With SCAN, we obtain for NbSe3 (P21/m) a volume of the unit cell of 534.2 Å³ and a number of formula units Z of 6.